DFT results

Task: estimate the r2SCAN result for Cu6Sn5 with 2 of 12 Cu atoms replaced by Au.
Answer: volume change on formation from the elements -4.53 %, formation energy (E_form) -0.0603 eV/atom and energy relative to the lowest-energy decomposition products 0.015 eV/atom

Q: What does r2SCAN give for Rh6Zn5Si (Immm)?
A: The energy above the ground-state hull is 0.0 meV atom⁻¹, the cohesive energy per atom is 4.32 eV/atom, the total density of states (TDOS) at E_F is 0.34 per eV per atom, the bare linear specific-heat coefficient γ_b is 9.5 mJ/(mol K²) and the theoretical density is 10.26 g/cc.

Q: What does PBEsol+DMFT give for BaRuPF (P4/nmm)?
A: The linear specific heat coefficient γ is 3.252 mJ/(mol K²).

Q: What does r²SCAN+rVV10 give for Ag2In2Se3S (C2)?
A: The C_V at 50 K is 88.0 J/(mol K), the C_V at 100 K is 142.4 J/(mol K), the C_V at 200 K is 180.0 J/(mol K), the C_V at 298 K is 190.4 J/(mol K), the C_V at 600 K is 196.8 J/(mol K) and the C_V at 1000 K is 198.4 J/(mol K).

Q: What does PBEsol+DMFT give for TaCrC (P3m1)?
A: The linear specific heat coefficient γ is 3.741 mJ/(mol K²).

Q: What does r²SCAN+rVV10 give for melt-quenched amorphous B47C7N46 (at.%, 3.114 g/cm3) (remark: a learned potential made the glass; the glass is under strong stress)?
A: The vibrational entropy at 300 K is 0.618 k_B per atom and the zero-point energy is 152 meV atom⁻¹.

Q: What does PBEsol+DMFT give for TiNb2Mn3 (P4/mmm) (+3.6% uniaxial strain along [001], other dimensions held)?
A: The linear specific heat coefficient γ is 20.142 mJ/(mol K²).

Task: estimate the r2SCAN result for Np(PO4)F (P21/c).
Answer: C_V at 50 K 24.5 J/(mol K), C_V at 100 K 58.8 J/(mol K), C_V at 200 K 100.8 J/(mol K), C_V at 298 K 123.9 J/(mol K), C_V at 600 K 154.7 J/(mol K) and C_V at 1000 K 166.6 J/(mol K)

Q: What does PET-OMAD-S (machine-learned potential) give for Sr2NF (R-3m)?
A: The entropy at 298.15 K is 122.60 J/(mol K).

Task: estimate the r2SCAN result for Zr3Ir2Au3 (P-62m).
Answer: energy above the ground-state hull 6 meV atom⁻¹, cohesive energy per atom 5.96 eV/atom, total density of states (TDOS) at E_F 0.51 per eV per atom, bare linear specific-heat coefficient γ_b 9.60 mJ/(mol K²), theoretical density 13.92 g/cc and formation energy per atom including spin-orbit coupling -0.765 eV/atom

Q: What does r2SCAN give for AuSn (Pnma)?
A: The C_V at 50 K is 32.4 J/(mol K), the C_V at 100 K is 44.0 J/(mol K), the C_V at 200 K is 48.4 J/(mol K), the C_V at 298 K is 49.2 J/(mol K), the C_V at 600 K is 49.8 J/(mol K) and the C_V at 1000 K is 49.8 J/(mol K).
In experiments on AuSn (P63/mmc), the heat capacity is 12.263 cal/(mol K) (298 K).

Q: What does r²SCAN+DMFT at 600 K with a fixed double counting give for Ti2Co2NiCuInSn (Pmm2) (double counting: fixed, bands: r2scan, kelvin: 600)?
A: The magnetic-ion character at the poorer band edge in DMFT, set to 0 if gapless or if a wide band determines the gap is 0.00 % and the electronic heat capacity coefficient by DMFT is 28.8 mJ/(mol K²).

Task: estimate the PBEsol+DMFT result for Ni4LiSb (C2/m).
Answer: linear specific heat coefficient γ 18.714 mJ/(mol K²)

Q: What does PET-MAD, harmonic, at constant volume, on a structure that the potential relaxed and DFT didn't give for Ba2Al2Se5 (C2/c)?
A: The harmonic vibrational heat capacity at T = 298 K using a machine-learning force field (MLFF) is 208.8 J/(mol K).

Q: What does r2SCAN give for scheelite-type YVO4?
A: The C_V at 50 K is 12.6 J/(mol K), the C_V at 100 K is 44.4 J/(mol K), the C_V at 200 K is 87.6 J/(mol K), the C_V at 298 K is 110.4 J/(mol K), the C_V at 600 K is 136.2 J/(mol K) and the C_V at 1000 K is 144.6 J/(mol K).
Experiment gives YVO4 (zircon, I41/amd) a heat capacity of 115 J/(mol K) (298 K).

Task: estimate the r²SCAN, harmonic, at constant volume result for CrB3 (R-3m) (element: Cr).
Answer: harmonic phonon specific heat C_ph at 298 K using the r2SCAN functional 56.0 J/(mol K)

Task: estimate the r²SCAN, harmonic result for ZnInGaTe4 (I-4).
Answer: entropy of lattice vibrations at 298 K at the r2SCAN level 302.4 J/(mol K), highest q = 0 phonon frequency from the analytic part of the r2SCAN dynamical matrix 208 1/cm, largest imaginary phonon frequency (r2SCAN, given as negative, 0 if none) 0 1/cm, lowest zone-center optical phonon frequency from r2SCAN (imaginary modes shown as negative) 56 1/cm, r²SCAN mean phonon frequency 118 1/cm and r2SCAN-calculated energy of zero-point motion 21.9 meV atom⁻¹

Q: What does PBEsol+DMFT give for Co2PdSe4 (P-1) (C2/m configuration)?
A: The linear specific heat coefficient γ is 13.608 mJ/(mol K²).

Task: estimate the r²SCAN, harmonic, at constant volume result for Sr3GaN3 (P63/m).
Answer: harmonic phonon specific heat C_ph at 298 K using the r2SCAN functional 149.8 J/(mol K)

Q: What does r²SCAN+rVV10, harmonic give for Ba4MnRh4Cu (P2/m)?
A: The largest imaginary phonon frequency (r2SCAN, given as negative, 0 if none) is 0 1/cm, the highest lattice vibrational frequency from the r2SCAN meta-GGA is 236 1/cm, the r²SCAN mean phonon frequency is 106 1/cm, the first phonon band gap edge ratio from r2SCAN (upper/lower, 1 when there is no gap) is 1.13, the r2SCAN-calculated energy of zero-point motion is 19.8 meV atom⁻¹ and the entropy of lattice vibrations at 298 K at the r2SCAN level is 461 J/(mol K).

Task: estimate the r2SCAN result for Pd8BiTe2 (C2/m).
Answer: energy above the ground-state hull 19 meV atom⁻¹, cohesive energy per atom 3.87 eV/atom, total density of states (TDOS) at E_F 0.41 per eV per atom, bare linear specific-heat coefficient γ_b 10.6 mJ/(mol K²), theoretical density 11.28 g/cc and formation energy per atom including spin-orbit coupling -0.239 eV/atom

Q: What does r2SCAN give for YbOs2P2 (I4/mmm)?
A: The energy above the ground-state hull is 0.0 meV atom⁻¹, the cohesive energy per atom is 5.82 eV/atom, the total density of states (TDOS) at E_F is 0.46 per eV per atom, the bare linear specific-heat coefficient γ_b is 5.40 mJ/(mol K²), the theoretical density is 13 g/cc and the formation energy per atom including spin-orbit coupling is -0.794 eV/atom.

Q: What does PBEsol+DMFT give for TiCo4Ge3 (I4/mmm) (ε_biax = +2.4% in the (001) plane)?
A: The linear specific heat coefficient γ is 40.696 mJ/(mol K²).

Task: estimate the r2SCAN result for Y4PdPt3 (Pm).
Answer: energy above the ground-state hull 0.0 meV atom⁻¹, cohesive energy per atom 5.95 eV/atom, total density of states (TDOS) at E_F 0.58 per eV per atom, bare linear specific-heat coefficient γ_b 11.04 mJ/(mol K²), theoretical density 9.84 g/cc and formation energy per atom including spin-orbit coupling -1.227 eV/atom